At the DFT-LDA level, Heusler HfNi2Ga shows a unit-cell volume of 210.1 Å³ and a number of atoms in the cell of 16.
According to r2SCAN meta-GGA, Mn3Pt4Ga (space group I4/mmm, tetragonal) has a unit-cell volume of 235.5 Å³ and a number of atoms in the cell of 16.
At the r2SCAN meta-GGA level, CaAl2Ge2 (space group P63/mmc, hexagonal) shows a unit-cell volume of 216.8 Å³ and a number of atoms in the cell of 10.
At the r2SCAN meta-GGA level, Ba3AgIn2 (space group Cmmm) shows a unit-cell volume of 440.5 Å³ and a number of atoms in the cell of 12.
At the r2SCAN+rVV10 level, GeV3OS4 (space group P-1, triclinic) shows a unit-cell volume (Z = 8) of 1191 Å³.
According to CHGNet 0.3.0 (machine-learned potential), LiMnO2 (space group R3m, rhombohedral) (remark: not the ground state) has a unit-cell volume (hexagonal axes) of 118.7 Å³ and a number of formula units Z of 3.
At the r2SCAN+D3(BJ) level, NbSn2PtSe8 (space group P2/m, monoclinic) shows a unit-cell volume of 296.5 Å³, a number of formula units Z of 1 and a volume per atom of 24.71 Å³.
According to PET-MAD-S 1.6 (machine-learned potential), Ba2ZrSnO6 (space group Fm-3m, cubic) has a unit-cell volume (Z = 4) of 579.0 Å³.
According to PET-MAD-S 1.6 (machine-learned potential), SnSi2CGe2 (space group Imm2) has a unit-cell volume of 229.1 Å³, a number of formula units Z of 2 and a volume per atom of 19.09 Å³.
According to r2SCAN meta-GGA, HfTi2Al (space group Cmcm) has a unit-cell volume (16 atoms) of 285.3 Å³.
According to PET-OMAD-S+D3(BJ) (machine-learned potential), cubic CaZrF6 (space group Fm-3m) has a unit-cell volume (Z = 4) of 607.8 Å³.
According to r2SCAN+rVV10, BiIr2O7 (space group Imm2, orthorhombic) has a unit-cell volume (40 atoms) of 519.6 Å³ and a volume per atom of 12.99 Å³.
According to PET-OMat-S (machine-learned potential), Sc2SiSe (space group C2/m, monoclinic) has a unit-cell volume (Z = 2) of 165.3 Å³ and a volume per atom of 20.67 Å³.
According to WC, MgGeH6 (space group R-3) has a unit-cell volume (hexagonal axes, 24 atoms) of 209.5 Å³.
According to r2SCAN meta-GGA, wurtzite AgBr has a unit-cell volume (Z = 2) of 121.8 Å³ and a volume per atom of 30.46 Å³.
According to DFT (PBEsol), Mg2ZnN2 (space group I4/mmm, tetragonal) has a unit-cell volume of 118.5 Å³ and a number of formula units Z of 2.
At the SevenNet-l3i5 (machine-learned potential) level, K2AuF (space group R-3m, rhombohedral) shows a unit-cell volume (hexagonal axes, 12 atoms) of 341.1 Å³ and a volume per atom of 28.42 Å³.
At the PET-OMat-S (machine-learned potential) level, Sm3YRh4 (space group Im-3m) shows a unit-cell volume (Z = 2) of 338.4 Å³ and a volume per atom of 21.15 Å³.
According to MACE-MPA-0 (machine-learned potential), InSb has a unit-cell volume of 289.0 Å³ and a number of formula units Z of 4.
According to GFN1-xTB (tight binding), ordered GaP0.8As0.2 (space group Cm, monoclinic) has a unit-cell volume of 455.1 Å³ and a number of atoms in the cell of 20.
According to r2SCAN meta-GGA, Ti4Al3 (space group P6/mmm, hexagonal) has a unit-cell volume (7 atoms) of 113.1 Å³ and a volume per atom of 16.16 Å³.
At the DFT (PBEsol) level, Pb2ZnSnTe4 (space group P4/mmm, tetragonal) shows a unit-cell volume of 243.7 Å³ and a number of formula units Z of 1.
At the DFT (PBEsol) level, YCu2Ge2 (space group I4/mmm, tetragonal) shows a unit-cell volume (Z = 2) of 163.2 Å³.
According to DFT (PBEsol), WTiO4 (space group Cmmm, orthorhombic) has a unit-cell volume (Z = 2) of 129.2 Å³ and a volume per atom of 10.77 Å³.